Calculated properties

| Compound | Space group | Theory | Result |
|---|---|---|---|
| cristobalite-type BPO4 | - | r2SCAN meta-GGA | conduction band edge slope dE_c/dT at room temperature with fixed lattice parameters -0.39 meV/K; conduction band edge shift due to zero-point motion in a fixed cell -355 meV; conduction band edge shift at room temperature (fixed lattice) -416 meV |
| scandium titanium oxide Sc2TiO5 | Cmc21 | r2SCAN meta-GGA | conduction band edge slope dE_c/dT at room temperature with fixed lattice parameters -0.20 meV/K; conduction band edge shift due to zero-point motion in a fixed cell -364 meV; conduction band edge shift at room temperature (fixed lattice) -387 meV |
| SiCl3 | C2/m | r2SCAN meta-GGA | temperature derivative of the valence band maximum energy at room temperature without thermal expansion 0.32 meV/K; zero-point renormalization of the valence band maximum at fixed lattice parameters 203 meV; electron–phonon renormalisation of the valence band maximum at room temperature with fixed lattice parameters 260 meV |
| Ga4GeSb2Se | I-42m | r2SCAN meta-GGA | conduction band edge slope dE_c/dT at room temperature with fixed lattice parameters -0.05 meV/K; conduction band edge shift due to zero-point motion in a fixed cell -8 meV; conduction band edge shift at room temperature (fixed lattice) -19 meV |